{"formula": "MnFeCo6", "sg": "Amm2", "xc": "r²SCAN", "volume of the conventional unit cell (16 atoms) [Å³]": 181.8}
{"formula": "intermetallic Sr3Ca", "sg": "#44", "xc": "r²SCAN", "unit cell volume [Å³]": 425.3, "number of formula units Z": 2, "volume per atom [Å³]": 53.16}
{"formula": "K2Ag2TiS4", "sg": "P1", "xc": "MACE-MPA-0 (machine-learned potential)", "unit cell volume [Å³]": 485.8, "number of formula units Z": 2, "volume per atom [Å³]": 26.99}
{"formula": "chalcopyrite CdGeAs2", "xc": "PET-OMAD-S (machine-learned potential)", "unit-cell volume [Å³]": 400.3, "number of atoms in the cell": 16}
{"formula": "CaSiN2", "sg": "I-42d", "xc": "r²SCAN", "unit cell volume (16 atoms) [Å³]": 191.7}
{"formula": "Rb2BeF4 (rubidium beryllium fluoride)", "sg": "#62", "xc": "PBE0", "unit cell volume (Z = 4) [Å³]": 473.8, "volume per atom [Å³]": 16.92}
{"formula": "Cu2ZnSc2S5 (copper zinc scandium sulfide)", "sg": "#160", "xc": "r²SCAN", "unit cell volume (hexagonal axes, Z = 3) [Å³]": 552.0}
{"formula": "rocksalt InN", "xc": "SCAN", "unit cell volume (Z = 4) [Å³]": 100.6, "volume per atom [Å³]": 12.58}
{"formula": "Hf4WC5", "sg": "R-3m", "xc": "r²SCAN", "volume of the conventional unit cell (hexagonal axes) [Å³]": 357.9, "number of formula units Z": 3, "volume per atom [Å³]": 11.93}
{"formula": "CaGaAlS4 (calcium gallium aluminum sulfide)", "sg": "#125", "xc": "PET-OMAD-S (machine-learned potential)", "cell volume [Å³]": 297.4, "number of atoms in the cell": 14, "volume per atom [Å³]": 21.24}
{"formula": "intermetallic TiCoCuAl", "sg": "#25", "xc": "GGA-PBEsol", "volume of the conventional unit cell (4 atoms) [Å³]": 51.14, "volume per atom [Å³]": 12.79}
{"formula": "intermetallic Nb5Mo4", "sg": "#139", "xc": "PET-MAD-S 1.6 (machine-learned potential)", "volume of the unit cell [Å³]": 307.8, "number of formula units Z": 2}
{"formula": "intermetallic ThCu2", "sg": "#191", "xc": "r²SCAN", "conventional cell volume [Å³]": 57.57, "number of formula units Z": 1}
{"formula": "Ge2ScSbTe5", "sg": "#8", "xc": "r²SCAN", "volume of the unit cell [Å³]": 555.6, "number of atoms in the cell": 18}
{"formula": "K2Li2TiTe4 (potassium lithium titanium telluride)", "sg": "#21", "xc": "GGA-PBEsol", "cell volume V [Å³]": 570.4, "number of atoms in the cell": 18}
{"formula": "La2Ir4Si4ON", "sg": "#123", "xc": "r²SCAN", "volume of the conventional unit cell (12 atoms) [Å³]": 193.2}